First-principles data

Zn4Pt5Co (#123) | r2SCAN meta-GGA | unscreened plasma energy of free electrons: 6.34 eV | plasmonic quality −ε1/ε2 at 633 nm: 0.35 | sunlight absorbed by an opaque piece: 34 % | daylight through a 10 nm film: 26 % | width of hyperbolic range: 0.00 eV | mean interband ε2 from 800 to 2500 nm: 33
GdCl2 (#160) | HSE06 hybrid DFT | calculated band gap: 1.2 eV